First-principles data

1. cubic Laves phase NdPt2 (111), outermost layer half a layer of Nd, subsurface Pt and, on the other side, outermost layer half a layer of Nd, subsurface 3 Pt: DFT-r2SCAN mean surface energy 1.53 J/m², mean tensile surface stress averaged over directions 1.5 N/m
2. As2C2CrTi3 (10-10) (P3m1, #156), outermost layer As (out of TiCrAs), subsurface 2 Ti (out of Ti2As) and 2 C and, on the other side, outermost layer As (out of Ti2As), subsurface TiCr (out of TiCrAs) and 2 C: DFT-r2SCAN mean surface energy 1.63 J/m², mean tensile surface stress averaged over directions 2.8 N/m
3. InNTi2 MAX phase (10-10), outermost layer 2 N, subsurface Ti2In and, on the other side, outermost layer Ti2In, subsurface Ti2In: DFT-r2SCAN mean surface energy 1.98 J/m², mean tensile surface stress averaged over directions 0.7 N/m
4. Ga2NiZr6 (11-20) (P-62m, #189), outermost layer 2 Zr, subsurface NiGa2 and, on the other side, outermost layer Zr, subsurface 2 Zr: DFT-r2SCAN mean surface energy 1.73 J/m², mean tensile surface stress averaged over directions 1.2 N/m
5. CdO4Zn3 (100) (Pmn2_1, #31), outermost layer CdZnO2, subsurface O and, on the other side, outermost layer O, subsurface 2 Zn: DFT-r2SCAN mean surface energy 1.07 J/m², mean tensile surface stress averaged over directions -0.5 N/m
6. stannite BeCu2S4Sn (103), outermost layer half a layer of Cu, subsurface S: DFT-r2SCAN mean surface energy 0.62 J/m², mean tensile surface stress averaged over directions 0.2 N/m
7. CaCu4In (111) (F-43m, #216), outermost layer 3 Cu, subsurface In and, on the other side, outermost layer Ca, subsurface Cu: DFT-r2SCAN mean surface energy 1.13 J/m², mean tensile surface stress averaged over directions 1.0 N/m
8. InPd2Sr5 (101) (I4/mcm, #140), outermost layer Sr, subsurface Sr and Pd and, on the other side, outermost layer Sr, subsurface Pd: DFT-r2SCAN mean surface energy 0.58 J/m², mean tensile surface stress averaged over directions 0.4 N/m
9. Cd7MgTe8 (210) (F-43m, #216), outermost layer half a layer of Te, subsurface 4 Cd and, on the other side, outermost layer half a layer of Te, subsurface MgCd3: r²SCAN+rVV10 mean surface energy 0.58 J/m², filled surface states above valence top 0.91 eV, mean tensile surface stress averaged over directions 0.2 N/m
10. CeCu2Zn3 (10-10) (P6/mmm, #191), outermost layer Cu, subsurface 2 Zn and, on the other side, outermost layer CeZn, subsurface Cu: DFT-r2SCAN mean surface energy 1.23 J/m², mean tensile surface stress averaged over directions 0.9 N/m
11. CSTi2 (10-11) (P6_3/mmc, #194), outermost layer Ti, subsurface C and, on the other side, outermost layer S, subsurface Ti and C: DFT-r2SCAN mean surface energy 2.05 J/m², mean tensile surface stress averaged over directions 1.4 N/m
12. InPtY (11-21) (P-62m, #189), outermost layer PtIn, subsurface Y and, on the other side, outermost layer 2 Pt, subsurface 2 Y: DFT-r2SCAN mean surface energy 1.17 J/m², mean tensile surface stress averaged over directions 1.3 N/m
13. InPd2Sr2 (001) (C2/c, #15), outermost layer In, subsurface Sr and, on the other side, outermost layer Sr, subsurface 2 Pd: DFT-r2SCAN mean surface energy 0.90 J/m², mean tensile surface stress averaged over directions 1.0 N/m
14. Eu3NbO6 (001) (P2_1/c, #14), outermost layer O, subsurface 2 Eu and, on the other side, outermost layer O, subsurface O and EuNb: DFT-r2SCAN mean surface energy 1.05 J/m², mean tensile surface stress averaged over directions 0.5 N/m
15. HfAs2 (Pnma), (001) surface, ending in As over As and, on the other side, ending in As over Hf: DFT-r2SCAN mean surface energy 1.11 J/m², mean tensile surface stress averaged over directions 2.3 N/m
16. Cu2HfIn2Pd2Ti (101) (P-4m2, #115), outermost layer half a layer of Cu, subsurface HfTi and, on the other side, outermost layer half a layer of Cu, subsurface 2 In: DFT-r2SCAN mean surface energy 1.68 J/m², mean tensile surface stress averaged over directions 1.8 N/m